formula	symmetry	theory	result
AgCuGa$_2$S$_2$Te$_2$	C2	hybrid DFT (HSE06)	unit cell volume (16 atoms) 392.0 Å³; volume per atom 24.50 Å³
half-Heusler YNiBi	-	PET-MAD-S 1.6 (machine-learned potential)	conventional cell volume 268.9 Å³; number of atoms in the cell 12; volume per atom 22.41 Å³
CrSn$_{12}$	Im$\bar{3}$	DFT (r2SCAN)	unit cell volume (26 atoms) 685.3 Å³
bismuth selenoiodide	P2$_1$/m	HSE06+D3	volume of the unit cell 220.6 Å³; number of atoms in the cell 6
MoCu$_2$Al	P4/mmm	MACE-MPA-0 (machine-learned potential)	volume of the conventional unit cell 53.04 Å³; number of atoms in the cell 4
C$_{10}$H$_4$O$_2$S$_4$	P$\bar{1}$	rVV10	cell volume V 509.7 Å³; number of formula units Z 2
Li3TaNb2Co3Al3	Cc	CAM-B3LYP	unit cell volume (Z = 4) 629.7 Å³; volume per atom 13.12 Å³
MgCdSeS	Pmm2	DFT (r2SCAN)	unit cell volume 163.6 Å³; number of formula units Z 2
Ca$_3$In$_2$	P4/mbm	DFT (r2SCAN)	unit-cell volume (Z = 2) 316.8 Å³
SnCSi	Cm	PET-OMAD-S (machine-learned potential)	unit cell volume (12 atoms) 199.0 Å³
SrMgCu$_2$P$_2$	C2/m	DFT (r2SCAN)	volume of the conventional unit cell (Z = 2) 212.2 Å³; volume per atom 17.68 Å³
calcium diantimonide	P2$_1$/m	PET-OMat-S (machine-learned potential)	unit cell volume (6 atoms) 174.5 Å³; volume per atom 29.08 Å³
TaNbN$_2$	P$\bar{6}$	PET-MAD-S 1.6 (machine-learned potential)	cell volume 130.0 Å³; number of atoms in the cell 12; volume per atom 10.83 Å³
MoIr	P4/mmm	r²SCAN-L	volume of the conventional unit cell 30.00 Å³; number of formula units Z 1
Sc2AlNbO7	Cm	r²SCAN+rVV10	unit cell volume (Z = 2) 284.6 Å³
SnGe2SeTeS	Cm, #8	MACE-MPA-0 (machine-learned potential)	volume of the conventional unit cell 626.5 Å³; number of formula units Z 4; volume per atom 26.10 Å³